Calculated properties

r2SCAN predicts that Ti2FeNiIr2In2 in No. 115 has a shear modulus of 44.3 GPa, a Young's modulus of 123 GPa, a Poisson's ratio (μ) of 0.39, a theoretical density of 11.3 g cm⁻³, a bulk modulus −V(∂P/∂V) of 181 GPa and a universal elastic anisotropy (AU) of 4.5.

r2SCAN gives Sr3Mg4Ge4 in Immm a shear modulus of 40 GPa and a Young's modulus of 94 GPa.